Computed values

1. monoclinic Mn2Sc2S5 in Cm: r²SCAN+rVV10 conventional cell volume (Z = 16) 3018 Å³, volume per atom 20.96 Å³
2. orthorhombic LiTaO3 in Pnma: DFT (PBEsol) conventional cell volume 203.2 Å³, number of formula units Z 4
3. monoclinic ordered PbS0.5Se0.5 in Cm: DFT (PBE) conventional cell volume 712.2 Å³, number of atoms in the cell 24
4. BaSO4 in P42/mcm: DFT (r2SCAN) conventional cell volume (Z = 2) 203.5 Å³
5. tetragonal Ca2CdSnS4 in P4/mmm: DFT (PBE) conventional cell volume 185.3 Å³, number of atoms in the cell 8
6. TiSnS4 in P3m1: SevenNet-0+D3(BJ) (machine-learned potential) conventional cell volume (Z = 1) 123.2 Å³
7. orthorhombic InAl3P3Sb in Amm2: PET-OMat-S (machine-learned potential) conventional cell volume (16 atoms) 387.0 Å³, volume per atom 24.19 Å³
8. tetragonal LaCuPF in P4/nmm: DFT (r2SCAN) conventional cell volume 131.8 Å³, number of atoms in the cell 8
9. body-centered cubic Nb: MACE-MPA-0 (machine-learned potential) conventional cell volume (2 atoms) 36.50 Å³
10. CuScNF in P3m1: BLYP conventional cell volume 63.00 Å³, number of formula units Z 1
11. Bi2NiHfO6 in R3: r²SCAN+U+rVV10 conventional cell volume (hexagonal axes) 456.3 Å³, number of atoms in the cell 30
12. Mn2NiCu in R3m: DFT (PBEsol) conventional cell volume (hexagonal axes, Z = 3) 127.1 Å³
13. LiNbF6 in R-3: DFT (PBE) conventional cell volume (hexagonal axes) 344.6 Å³, number of atoms in the cell 24
14. monoclinic Sn2(SO4)F2 in P2: r²SCAN+rVV10 conventional cell volume 136.2 Å³, number of formula units Z 1, volume per atom 15.13 Å³
15. Sn3Ta7O20 in C2/c: DFT (PBEsol) conventional cell volume (Z = 4) 1561 Å³
16. δ-NiIn in Pm-3m: DFT (r2SCAN) conventional cell volume (2 atoms) 30.29 Å³
17. triclinic Mn(SO4)F in P-1: r²SCAN+U conventional cell volume (14 atoms) 171.4 Å³
18. simple cubic Ge: DFT (PBE) conventional cell volume 20.56 Å³, number of atoms in the cell 1
19. vacancy-ordered double perovskite Cs2PtBr6 in Fm-3m: SevenNet-0 (machine-learned potential) conventional cell volume 1325 Å³, number of formula units Z 4, volume per atom 36.80 Å³
20. K2Cd3Te4 in Pnma: r²SCAN+rVV10 conventional cell volume 1247 Å³, number of atoms in the cell 36, volume per atom 34.65 Å³
21. orthorhombic La6Zn4O13 in Ima2: r²SCAN+U conventional cell volume (92 atoms) 1291 Å³
22. rhombohedral TiS2 in R3m: r²SCAN+rVV10 conventional cell volume (hexagonal axes, 9 atoms) 174.7 Å³, volume per atom 19.41 Å³
23. cubic Sr2FeZnO6 in Fm-3m: DFT (PBEsol) conventional cell volume (40 atoms) 460.2 Å³
24. Mg3RuC4 in Immm: DFT (PBEsol) conventional cell volume (Z = 2) 176.7 Å³